Calculated properties

r²SCAN+U run on CrO7RbV2 (P2/c), 600 K finished: κ_ph ∥ a = 0.91 W m-1 K-1, κ_L,b = 2.5 W m-1 K-1, lattice part of the thermal conductivity along c = 3.1 W m-1 K-1
r²SCAN run on F6GePd (R-3) finished: phonon MFP at 50% of cumulative κ_L at room temperature from the Boltzmann transport equation with r2SCAN = 39.3 nm, Γ_4ph/Γ_total of heat-carrying phonons at room temperature (r2SCAN, BTE) = 17.4 %